Task: estimate the DFT (r2SCAN) result for K₂EuSi₄O₁₀ (P1̄, triclinic).
Answer: formation energy relative to the convex hull 0.0 meV/atom, crystal binding energy relative to isolated atoms 5.93 eV per atom and mass per unit volume 3.12 g/cm^3

Q: What does DFT (r2SCAN) give for LaAsS₃ (Pna2₁, orthorhombic)?
A: The formation energy relative to the convex hull is 39 meV/atom, the crystal binding energy relative to isolated atoms is 4.46 eV per atom and the mass per unit volume is 4.30 g/cm^3.

Q: What does DFT (r2SCAN) give for K₃AgMo₂O₈ (P3̄m1, trigonal)?
A: The formation energy relative to the convex hull is 14 meV/atom, the crystal binding energy relative to isolated atoms is 4.84 eV per atom and the mass per unit volume is 3.77 g/cm^3.

Task: estimate the r2SCAN+rVV10 result for C₂H₇NO₃S (P2₁/c, monoclinic).
Answer: formation energy relative to the convex hull 105 meV/atom, crystal binding energy relative to isolated atoms 4.09 eV per atom and mass per unit volume 1.82 g/cm^3

Q: What does r2SCAN+rVV10 give for AgPaSe₃ (C2/m, monoclinic)?
A: The formation energy relative to the convex hull is 36 meV/atom, the crystal binding energy relative to isolated atoms is 4.69 eV per atom, the mass per unit volume is 7.14 g/cm^3 and the formation energy with SOC is -1.076 eV per atom.

Q: What does DFT (r2SCAN) give for ordered Ba₀.₅Ca₁.₅Ge (Pmc2₁, orthorhombic)?
A: The formation energy relative to the convex hull is 22 meV/atom, the crystal binding energy relative to isolated atoms is 3.37 eV per atom and the mass per unit volume is 3.62 g/cm^3.

Task: estimate the r2SCAN+rVV10 result for Ra₂Sr₂Sb₂O (I4/mmm, tetragonal).
Answer: formation energy relative to the convex hull 0.0 meV/atom, crystal binding energy relative to isolated atoms 4.05 eV per atom, mass per unit volume 6.15 g/cm^3 and formation energy with SOC -1.812 eV per atom

Task: estimate the r2SCAN+rVV10 result for PbEuI4 (C2/m).
Answer: formation energy relative to the convex hull 4 meV/atom, crystal binding energy relative to isolated atoms 3.18 eV per atom, mass per unit volume 5.58 g/cm^3 and formation energy with SOC -1.235 eV per atom

Q: What does DFT (r2SCAN) give for Y₂O₂Se (P3̄m1, trigonal)?
A: The formation energy relative to the convex hull is 0.0 meV/atom, the crystal binding energy relative to isolated atoms is 6.71 eV per atom and the mass per unit volume is 5.54 g/cm^3.

Task: estimate the r2SCAN+rVV10 result for Ba4NTe (C2/c).
Answer: formation energy relative to the convex hull 55 meV/atom, crystal binding energy relative to isolated atoms 3.68 eV per atom, mass per unit volume 4.18 g/cm^3 and formation energy with SOC -0.978 eV per atom

Task: estimate the DFT (r2SCAN) result for Cs₄AgCa₃F₁₂ (Im3̄m, cubic).
Answer: formation energy relative to the convex hull 24 meV/atom, crystal binding energy relative to isolated atoms 4.42 eV per atom and mass per unit volume 4.49 g/cm^3

Task: estimate the r2SCAN+rVV10 result for AgCuAl₂Te₄ (I4̄, tetragonal).
Answer: formation energy relative to the convex hull 7 meV/atom, crystal binding energy relative to isolated atoms 3.49 eV per atom, mass per unit volume 5.34 g/cm^3 and formation energy with SOC -0.381 eV per atom

Q: What does r2SCAN+rVV10 give for K2SrHgCl6 (R3)?
A: The formation energy relative to the convex hull is 64 meV/atom, the crystal binding energy relative to isolated atoms is 3.25 eV per atom, the mass per unit volume is 3.21 g/cm^3 and the formation energy with SOC is -2.004 eV per atom.

Q: What does DFT (r2SCAN) give for Cs₃YF₇ (Cm, monoclinic)?
A: The formation energy relative to the convex hull is 25 meV/atom, the crystal binding energy relative to isolated atoms is 4.37 eV per atom and the mass per unit volume is 4.13 g/cm^3.

Task: estimate the r2SCAN+rVV10 result for K₂TiI₂Br₄ (C2/m, monoclinic).
Answer: formation energy relative to the convex hull 6 meV/atom, crystal binding energy relative to isolated atoms 3.25 eV per atom, mass per unit volume 3.88 g/cm^3 and formation energy with SOC -1.507 eV per atom

Q: What does r2SCAN+U+rVV10 give for MnPdBr₆ (C2/m, monoclinic)?
A: The formation energy relative to the convex hull is 71 meV/atom and the mass per unit volume is 4.99 g/cm^3.

Task: estimate the r2SCAN+rVV10 result for TlAgNpSe3 (Cmcm).
Answer: formation energy relative to the convex hull 0.0 meV/atom, crystal binding energy relative to isolated atoms 4.10 eV per atom, mass per unit volume 8.20 g/cm^3 and formation energy with SOC -0.976 eV per atom

Q: What does r2SCAN+U give for La₂FeInO₆ (P2₁/c, monoclinic)?
A: The formation energy relative to the convex hull is 24 meV/atom and the mass per unit volume is 6.85 g/cm^3.

Task: estimate the DFT (r2SCAN) result for RbCaAsO₄ (Cmcm, orthorhombic).
Answer: formation energy relative to the convex hull 26 meV/atom, crystal binding energy relative to isolated atoms 4.66 eV per atom and mass per unit volume 3.98 g/cm^3

Task: estimate the DFT (r2SCAN) result for KCuScF₆ (C2, monoclinic).
Answer: formation energy relative to the convex hull 54 meV/atom, crystal binding energy relative to isolated atoms 4.73 eV per atom and mass per unit volume 3.01 g/cm^3

Q: What does r2SCAN+U+rVV10 give for Mn₂AtBr₃ (P3̄m1, trigonal)?
A: The formation energy relative to the convex hull is 0.0 meV/atom, the mass per unit volume is 5.20 g/cm^3 and the formation energy with SOC is -1.045 eV per atom.

Task: estimate the r2SCAN+rVV10 result for C₁₀H₆I₂ (Cc, monoclinic).
Answer: formation energy relative to the convex hull 269 meV/atom, crystal binding energy relative to isolated atoms 5.06 eV per atom, mass per unit volume 2.61 g/cm^3 and formation energy with SOC 0.164 eV per atom

Task: estimate the r2SCAN+U result for FrV(SO₄)₂ (P3̄, trigonal).
Answer: formation energy relative to the convex hull 0.0 meV/atom, mass per unit volume 4.08 g/cm^3 and formation energy with SOC -1.970 eV per atom

Task: estimate the r2SCAN+rVV10 result for Rb2Cd2Te2S (C2/m).
Answer: formation energy relative to the convex hull 3 meV/atom, crystal binding energy relative to isolated atoms 2.74 eV per atom, mass per unit volume 4.71 g/cm^3 and formation energy with SOC -0.964 eV per atom